Compound & Symmetry & Method & Result \\
\hline
NiCo$_7$ & Fm$\bar{3}$m & r2SCAN & bulk modulus K 211 GPa \\
PtSe2 & R-3m & r2SCAN+rVV10 & ΔE$_f$ -0.44 eV/atom \\
ordered Zr$_{0.75}$Ti$_{0.25}$O$_2$ & P$\bar{4}$3m & DD-r2SCANH with spin-orbit coupling & DD-r²SCANH direct–fundamental gap difference E$_g$,dir − E$_g$ 0.00 eV \\
UAl & Pmma & r2SCAN & width of the hyperbolic region 0.00 eV; average interband contribution to Im(ε) in the 800–2500 nm range 66 \\